DFT results

r2SCAN run on intermetallic VCoNi5 in Cm (remark: the magnetic order is undecided) finished: magnetic moment = 0.48 μB/atom
PBE run on aluminum nitride (AlN) in F-43m, (110) slab, thickness t = 4.7 Å finished: surface energy = 2.31 J/m2